Crystal & Space group & Functional & Result \\
\hline
MnTiTaO6 & P42nm & r2SCAN+U & cell volume 196.9 Å³; number of atoms in the cell 18 \\
ordered Sn$_{0.75}$Ge$_{0.25}$ & P$\bar{4}$m2 & GGA-PBEsol & cell volume (4 atoms) 126.8 Å³ \\
HfCrN$_2$ & Imm2 & GGA-PBE & cell volume 169.3 Å³; number of formula units Z 4 \\
TaAg2Cu3 & P4mm & r²SCAN & cell volume 86.85 Å³; number of atoms in the cell 6 \\
KNa$_2$PO$_4$ & P2$_1$/m & r2SCAN+rVV10 & cell volume (Z = 2) 217.6 Å³ \\
AlVO$_4$ & C2/m & r²SCAN & cell volume (Z = 4) 254.6 Å³ \\
Mg$_2$Si & Fm$\bar{3}$m & PET-OMAD-S (machine-learned potential) & cell volume 252.7 Å³; number of formula units Z 4 \\
Ga$_2$Te$_5$ & I4/m & r2SCAN+rVV10 & cell volume 440.3 Å³; number of formula units Z 2 \\
Cd$_2$CoC$_{10}$N$_4$O$_8$H$_{14}$Cl$_4$ & P$\bar{1}$ & r²SCAN & cell volume 529.3 Å³; number of atoms in the cell 43 \\
YRe$_2$SiC & Cmcm & r²SCAN & cell volume (20 atoms) 310.9 Å³ \\
RbTl$_2$LaCl$_6$ & R3 & r2SCAN+rVV10 & cell volume (hexagonal axes, 30 atoms) 1035 Å³ \\
BaPb$_2$Nb$_2$O$_8$ & R3m & r²SCAN & cell volume (hexagonal axes, 39 atoms) 664.5 Å³ \\